First-principles data

According to r²SCAN-L, TaNi2Cu (I4/mmm) has a DOS near EF (about ±0.2 eV) of 0.856 states/eV per atom and a Fermi velocity averaged over the Fermi surface of 1.671 10⁵ m/s.

At the HISS level, TaGeSi (C2/c) shows a DOS near EF (about ±0.2 eV) of 0.197 states/eV per atom.